First-principles data

compound & symmetry & theory & remark & result \\
\hline
Sr8YMn15Sb16 & Cm & r²SCAN+rVV10 & - & cell volume (Z = 2) 2259 Å³ \\
Nb3Rh & Fm-3m & DFT-r2SCAN & - & unit cell volume 267.1 Å³; number of formula units Z 4; volume per atom 16.69 Å³ \\
Zn2CoGa3O8 & R-3m & DFT-r2SCAN & - & cell volume (hexagonal axes, 42 atoms) 423.4 Å³ \\
Ni2Pt8Zn & C2/m & DFT-r2SCAN & - & conventional cell volume (Z = 2) 317.2 Å³ \\
ZnAlB4 & Immm & DFT-r2SCAN & - & conventional cell volume 104.6 Å³; number of atoms in the cell 12; volume per atom 8.718 Å³ \\
AgZnF7 & Imma & r²SCAN+rVV10 & - & volume of the unit cell (Z = 4) 493.9 Å³ \\
ilmenite-type ZnTiO3 & R-3 & PET-OMAD-S (machine-learned potential) & - & unit-cell volume (hexagonal axes, 30 atoms) 307.0 Å³ \\
kyanite (Al2SiO5) & P-1 & SevenNet-l3i5 (machine-learned potential) & - & unit cell volume 303.2 Å³; number of formula units Z 4; volume per atom 9.476 Å³ \\
Cs2KYCl6 & Fm-3m & TPSS & - & volume of the unit cell 1479 Å³; number of atoms in the cell 40 \\
Mg2FeCl6 & Fm-3m & DFT-r2SCAN & - & conventional cell volume (36 atoms) 788.7 Å³; volume per atom 21.91 Å³ \\
ScTe2 & C2/m & PET-OMat-S (machine-learned potential) & - & unit-cell volume 330.8 Å³; number of formula units Z 4 \\
Cu3NbSe3S & R3m & r²SCAN+rVV10 & - & unit cell volume (hexagonal axes, 24 atoms) 518.2 Å³ \\
YPt2Ga3 & Cmmm & DFT-r2SCAN & - & unit cell volume (Z = 2) 209.5 Å³; volume per atom 17.46 Å³ \\
BaSnF6 & R-3m & DFT-PBEsol & - & cell volume V (hexagonal axes, Z = 3) 360.6 Å³ \\
Na2MnNpTe4 & P2/m & r²SCAN+rVV10 & - & cell volume 239.8 Å³; number of formula units Z 1 \\
MgZn2Se3 & P63mc & DFT-PBEsol & - & conventional cell volume (12 atoms) 283.1 Å³; volume per atom 23.59 Å³ \\
Y5Ru4Ga & P4/mmm & PET-OMAD-S (machine-learned potential) & - & cell volume V (10 atoms) 195.8 Å³ \\
Sc4AlO3 & P63/mmc & DFT-r2SCAN & - & unit cell volume 212.5 Å³; number of formula units Z 2; volume per atom 13.28 Å³ \\
BeAg2TiO4 & I-42m & r²SCAN+D3(BJ) & - & unit-cell volume 189.7 Å³; number of formula units Z 2 \\
TiMoS3Se & P3m1 & PBE+D3(BJ) & - & cell volume V (6 atoms) 109.7 Å³ \\
ZrS3 & P21/m & r²SCAN+rVV10 & - & unit cell volume (8 atoms) 167.4 Å³; volume per atom 20.92 Å³ \\
Ti3Si & P42/n & DFT-PBEsol & - & volume of the conventional unit cell (Z = 8) 506.9 Å³ \\
HfAuZn2 & F-43m & DFT-PBEsol & - & cell volume V (Z = 4) 261.6 Å³ \\
Mg4GeSiO8 & P3m1 & SevenNet-l3i5 (machine-learned potential) & - & unit cell volume 155.2 Å³; number of atoms in the cell 14 \\
Ba3SnO & Imma & DFT-r2SCAN & - & unit-cell volume (Z = 4) 654.8 Å³ \\
IrCoNiPdSi8 & R3m & PET-OMat-S (machine-learned potential) & - & unit cell volume (hexagonal axes) 519.5 Å³; number of formula units Z 3 \\
NbCuAl & I4mm & DFT-r2SCAN & - & conventional cell volume 88.14 Å³; number of atoms in the cell 6 \\
Mg6TiO8 & Fm-3m & SevenNet-0 (machine-learned potential) & - & unit cell volume (60 atoms) 622.1 Å³ \\
Cu4CdGe2S7 & Cc & DFT-r2SCAN & - & unit cell volume 1072 Å³; number of atoms in the cell 56; volume per atom 19.14 Å³ \\
NiCu2Al3 & P4/mmm & r²SCAN+rVV10 & - & cell volume 74.34 Å³; number of formula units Z 1 \\
K2VBr3F & Immm & DFT (LDA) & not the ground state & unit-cell volume 341.1 Å³; number of formula units Z 2; volume per atom 24.36 Å³ \\
Ca2AgZnF8 & P-1 & DFT-r2SCAN & - & unit-cell volume 156.8 Å³; number of atoms in the cell 12 \\